DFT results

According to r²SCAN, a (10-11) slab of Mn₄Co₃ in R-3 (terminated by a half-occupied layer of Mn over Mn and Co) has a work function of 4.0 eV.
According to r²SCAN, a (001) slab of Ti₆C₃N₂ in C2/m (terminated by 3 Ti over 3 C) has a work function of 4.7 eV.
According to r²SCAN, a (0001) slab of rhombohedral CuTi₂S₄ (terminated by a half-occupied layer of Ti over Cu and 3 S) has a work function of 4.3 eV.
At the r²SCAN level, a (101) slab of MoSb₂S in P-1 shows a work function of 4.5 eV.
At the r²SCAN level, a (101) slab of Y₂FeGa₈ in P4/mmm (terminated by Ga over Y) shows a work function of 3.6 eV.
At the r²SCAN level, the (010) surface of Ru2Al4Si in Pnma shows a work function of 3.4 eV.
At the r²SCAN level, a (112) slab of PrAlGe in I4₁md (terminated by Ge over Pr) shows a work function of 3.9 eV.
At the r²SCAN level, a (010) slab of Sc₅Sn₄ in Pnma shows a work function of 4.8 eV.